DFT results

rhombohedral Ga2As2HBr (space group R3m) by r2SCAN+rVV10 with independent particles and HSE06's gap, at long wavelengths => zero-frequency birefringence at the independent-particle level 0.257, independent-particle refractive index in the long-wavelength limit 2.66